DFT results

LuOF (P21/c) by hybrid DFT (HSE06) -> cell volume (12 atoms) 161.7 Å³
Li2CuSb (F-43m, No. 216) by DFT (r2SCAN) -> cell volume (Z = 4) 249.8 Å³
HfZr5N6 (Cm, No. 8) by DFT-PBEsol -> cell volume 281.4 Å³, number of formula units Z 2
NaCaTaS4 (Pnma) by r²SCAN+rVV10 -> cell volume (28 atoms) 733.0 Å³
BaCdIn (C2/m, No. 12) by DFT-PBEsol -> cell volume (12 atoms) 368.6 Å³
NbNiP2 (Pnma) by DFT (r2SCAN) -> cell volume (16 atoms) 219.4 Å³
NaPb2BiTeSe3 (Pmmm, No. 47) by r²SCAN+rVV10 -> cell volume 228.6 Å³, number of atoms in the cell 8, volume per atom 28.57 Å³
Al2B2SbAs3 (Cm) by DFT-PBEsol -> cell volume 306.4 Å³, number of atoms in the cell 16
Hf3NbC2Si2 (P-6m2, No. 187) by PET-MAD-S 1.6 (machine-learned potential) -> cell volume 241.5 Å³, number of formula units Z 2, volume per atom 15.09 Å³
HfNi5Al4 (P4/mmm) by hybrid DFT (HSE06) -> cell volume (Z = 1) 125.7 Å³
MgCdHgO3 (Cm, No. 8) by DFT (r2SCAN) -> cell volume (Z = 4) 361.3 Å³, volume per atom 15.05 Å³
Mg2Ge (P4/nmm, No. 129) by MACE-MPA-0 (machine-learned potential) -> cell volume 122.8 Å³, number of atoms in the cell 6